{"formula": "CoAsS (cobalt arsenide sulfide)", "sg": "Pmn21, #31", "xc": "DFT (LDA)", "volume of the conventional unit cell [Å³]": 84.03, "number of atoms in the cell": 6, "volume per atom [Å³]": 14.01}
{"formula": "wurtzite beryllium monosulfide", "xc": "optB86b-vdW", "volume of the conventional unit cell (Z = 2) [Å³]": 57.78}
{"formula": "NaAg5Po2F2", "sg": "I4/mmm, #139", "xc": "DFT (LDA)", "volume of the conventional unit cell [Å³]": 379.8, "number of atoms in the cell": 20}
{"formula": "Mg2O(SO4)", "sg": "C2/m", "xc": "DFT (r2SCAN)", "volume of the conventional unit cell (32 atoms) [Å³]": 403.5}